DFT results

[r2SCAN meta-GGA] Zr6BSb2 [P-62m]: imaginary part of the dielectric constant due to interband transitions at 0.5 eV = 35, imaginary part of the dielectric constant due to interband transitions at 0.75 eV = 33, imaginary part of the dielectric constant due to interband transitions at 1 eV = 33, imaginary part of the dielectric constant due to interband transitions at 1.25 eV = 37, imaginary part of the dielectric constant due to interband transitions at 1.5 eV = 31, imaginary part of the dielectric constant due to interband transitions at 2 eV = 21
[DD-RSH-CAM] HT-clinoenstatite magnesium metasilicate, point defect Hᵢ: (−1/+1) CTL above the VBM = 6.44 eV, (−1/+1) CTL below the CBM = 2.64 eV
[r²SCAN+rVV10] PbSn3Se4 [Pm]: hole effective mass (harmonic mean over directions) = 0.146 m0
[HSE06 hybrid DFT] CsK₂P [P3̄m1, #164]: valence band complexity factor Nv*K* from HSE06 = 3.4, smallest principal hole effective mass (HSE06) = 3.72 m0, HSE06 hole effective mass along the heaviest direction = 5.17 m0, smallest HSE06 direct gap between the top two valence bands near the band edge = 0.02 eV, assured HSE06 complexity factor for holes = 3.4, assured DOS mass md* for holes from HSE06 = 9.20 m0
[DFT (PBEsol)] Hf₃GaC [Cmcm, #63]: density of states within about 0.4 eV of the Fermi energy = 0.561 states/eV per atom, arithmetic mean of the Voigt and Reuss shear moduli = 104.6 GPa, Young's modulus (Voigt–Reuss–Hill average) = 256.4 GPa, Poisson's ratio (Hill) = 0.226
[r2SCAN meta-GGA] Pd₂CuAl [Fm3̄m, #225]: N(EF) = 0.39 per eV per atom
[r²SCAN + SOC] sodium stannate trihydrate (Na₂Sn(OH)₆) [R3̄, #148], electron carriers: peak thermoelectric power factor per relaxation time at 300 K = 2.8 ×10¹⁰ W/(m K² s), peak thermoelectric power factor per relaxation time at 600 K = 7.8 ×10¹⁰ W/(m K² s), peak thermoelectric power factor per relaxation time at 900 K = 14 ×10¹⁰ W/(m K² s)
[HSE06 + SOC] SrGe₂O₅ [P1̄, #2], electron carriers: S at carrier concentration 1e+18 cm⁻³ and T = 900 K = -501 μV K⁻¹, S at carrier concentration 1e+19 cm⁻³ and T = 900 K = -305 μV K⁻¹, S at carrier concentration 1e+20 cm⁻³ and T = 900 K = -130 μV K⁻¹
[revPBE+D3] tetragonal CsAuBr3 perovskite [I4/mmm]: formation energy = -0.86 eV atom⁻¹
[r2SCAN meta-GGA] Ba₃Al₂(HPO₃)₆ [R3̄, #148]: formation energy relative to the convex hull = 0.0 meV atom⁻¹, energy of cohesion = 5.21 eV atom⁻¹, theoretical density = 3.58 g/cc
[r2SCAN meta-GGA] AuIn₇ [Fm3̄m, #225]: abs. cross section per particle volume (small sphere in water, 400–700 nm) = 4.2 μm²/μm³, abs. cross section per particle volume (small sphere in water, 700–1350 nm) = 1.1 μm²/μm³
[r²SCAN+U] Cs₂GaNpBr₆ [C2/m, #12]: minimum Np–Br interatomic distance = 2.90 Å, minimum Ga–Br interatomic distance = 3.06 Å, minimum Cs–Br interatomic distance = 3.66 Å